Computed values

## DyNi10Si2 (P4/nmm, #129)
r2SCAN meta-GGA results
Dy 5d partial density of states at the Fermi level per eV per Dy atom: 0.19
Ni 3d partial density of states at the Fermi level per eV per Ni atom: 0.81
Si 3p partial density of states at the Fermi level per eV per Si atom: 0.22